Simulation summary

Within r²SCAN, CaReN3 (C2/c) is found to have a formation energy per atom of -0.70 eV/atom.